Formula, Space group, Functional, Small-sphere absorption in water over the 400–700 nm range [μm²/μm³], Small-sphere absorption in water over the 700–1350 nm range [μm²/μm³]
tetragonal LaAgAl3, No. 107, r²SCAN, 13, 4.5
monoclinic La4Ni2Au5, No. 10, r²SCAN, 21, 6.6